First-principles data

| Compound | Space group | Theory | Result |
|---|---|---|---|
| orthorhombic LaLu2O4Cl | Cmcm, No. 63 | DFT-PBE | volume of the unit cell (Z = 4) 519.4 Å³; volume per atom 16.23 Å³ |
| orthorhombic TaNbNi | Cmmm, No. 65 | rVV10 | volume of the unit cell (Z = 4) 193.2 Å³ |
| cubic PbMoO3 | - | SevenNet-0 (machine-learned potential) | volume of the unit cell (Z = 1) 69.16 Å³; volume per atom 13.83 Å³ |
| HfZrO4 | P21/c, No. 14 | DFT (LDA) | volume of the unit cell 147.5 Å³; number of atoms in the cell 12; volume per atom 12.29 Å³ |
| monoclinic Cu2HfTe3 | C2/m, No. 12 | DFT-r2SCAN | volume of the unit cell (Z = 4) 601.9 Å³ |
| tetragonal YAu2 | I4/mmm, No. 139 | DFT-r2SCAN | volume of the unit cell (6 atoms) 125.2 Å³; volume per atom 20.87 Å³ |
| trigonal SrSbAsO6 | P312, No. 149 | DFT-r2SCAN | volume of the unit cell 121.8 Å³; number of atoms in the cell 9; volume per atom 13.54 Å³ |
| cubic BaSrTi2O6 | Fm-3m, No. 225 | PET-OMAD-S+D3(BJ) (machine-learned potential) | volume of the unit cell (40 atoms) 477.1 Å³ |
| orthorhombic Rb4Cd2PbSn | Amm2, No. 38 | vdW-DF-cx | volume of the unit cell 635.9 Å³; number of atoms in the cell 16 |
| monoclinic Mg2NiZn | C2/m, No. 12 | DFT-r2SCAN | volume of the unit cell (40 atoms) 652.8 Å³ |
| rhombohedral Fe4CoAl2 | R-3m, No. 166 | DFT-r2SCAN | volume of the unit cell (hexagonal axes) 251.6 Å³; number of atoms in the cell 21 |
| cubic Ag3Rh | Pm-3m, No. 221 | DFT-PBE | volume of the unit cell (Z = 1) 67.70 Å³; volume per atom 16.93 Å³ |
| triclinic CaTi6O13 | P-1, No. 2 | DFT-r2SCAN | volume of the unit cell (Z = 1) 227.8 Å³ |
| orthorhombic SnPb3STe3 | Pmm2, No. 25 | MACE-MPA-0 (machine-learned potential) | volume of the unit cell (8 atoms) 268.3 Å³ |
| Cs2TlYBr6 | Fm-3m | r2SCAN+rVV10 | volume of the unit cell 1626 Å³; number of atoms in the cell 40 |
| tetragonal Li2MgSnTe4 | I-4, No. 82 | DFT-r2SCAN | volume of the unit cell (Z = 2) 528.2 Å³ |
| BaRu2GeP | I4mm | DFT-PBEsol | volume of the unit cell 196.4 Å³; number of formula units Z 2 |
| cubic Cs2LaInI6 | Fm-3m, No. 225 | HSEsol | volume of the unit cell 2098 Å³; number of formula units Z 4 |
| trigonal Ca3N2 | P-3m1, No. 164 | DFT-PBEsol | volume of the unit cell 84.28 Å³; number of atoms in the cell 5 |
| cubic HfZr3P4 | Pm-3m, No. 221 | DFT-r2SCAN | volume of the unit cell 146.6 Å³; number of formula units Z 1; volume per atom 18.33 Å³ |
| orthorhombic ZnSnS2 | Pmc21, No. 26 | rev-vdW-DF2 | volume of the unit cell 206.4 Å³; number of formula units Z 2 |
| SrRuO3 | I4/mcm | DFT-PBEsol | volume of the unit cell (Z = 4) 238.3 Å³ |
| alpha-Ce3Al | - | DFT-r2SCAN | volume of the unit cell (8 atoms) 211.4 Å³; volume per atom 26.43 Å³ |
| MgCd4Se2Te3 | R3m | DFT-r2SCAN | volume of the unit cell (hexagonal axes) 969.3 Å³; number of formula units Z 3; volume per atom 32.31 Å³ |